{"compound": "GaB2Sb3", "space_group": "#156", "method": "PET-OMAD-S (machine-learned potential)", "orientation-averaged phonon thermal conductivity at 300 K [W/mK]": 26.24, "300 K lattice thermal conductivity (LTC) transverse to the c axis [W/mK]": 31.66, "κL,c(300 K) [W/mK]": 15.40, "isotopically pure lattice thermal conductivity κ_pure at 300 K, averaged over x, y and z [W/mK]": 27.38}
{"compound": "ordered Mg0.5Zn0.5O", "space_group": "#65", "system": "-0.75% biaxial strain in the (001) plane", "method": "r2SCAN meta-GGA", "orientation-averaged phonon thermal conductivity at 300 K [W/mK]": 26.85, "isotopically pure lattice thermal conductivity κ_pure at 300 K, averaged over x, y and z [W/mK]": 28.50}
{"compound": "GaAl5P6", "space_group": "P-4m2", "system": "at 2 GPa", "method": "r2SCAN meta-GGA", "orientation-averaged phonon thermal conductivity at 300 K [W/mK]": 54.10, "300 K lattice thermal conductivity (LTC) transverse to the c axis [W/mK]": 62.20, "κL,c(300 K) [W/mK]": 37.89, "isotopically pure lattice thermal conductivity κ_pure at 300 K, averaged over x, y and z [W/mK]": 54.81}
{"compound": "Mg4ZnO5", "space_group": "I4/mmm", "system": "+2.4% biaxial strain in the (001) plane", "method": "r2SCAN meta-GGA", "orientation-averaged phonon thermal conductivity at 300 K [W/mK]": 15.65, "300 K lattice thermal conductivity (LTC) transverse to the c axis [W/mK]": 16.27, "isotopically pure lattice thermal conductivity κ_pure at 300 K, averaged over x, y and z [W/mK]": 16.06}
{"compound": "Mg2CdZnO4", "space_group": "R-3m", "system": "at 5 GPa", "method": "PET-OMat-S (machine-learned potential)", "orientation-averaged phonon thermal conductivity at 300 K [W/mK]": 7.500, "300 K lattice thermal conductivity (LTC) transverse to the c axis [W/mK]": 8.708, "κL,c(300 K) [W/mK]": 5.085, "isotopically pure lattice thermal conductivity κ_pure at 300 K, averaged over x, y and z [W/mK]": 7.674}
{"compound": "ThO2", "space_group": "Fm-3m", "system": "at 6 GPa", "lab value": "ThO2 (Fm-3m) at ambient pressure: thermal conductivity = 10.1 W/(m K) (293 K)", "method": "PET-MAD-S 1.6 (machine-learned potential)", "orientation-averaged phonon thermal conductivity at 300 K [W/mK]": 16.89, "isotopically pure lattice thermal conductivity κ_pure at 300 K, averaged over x, y and z [W/mK]": 16.90}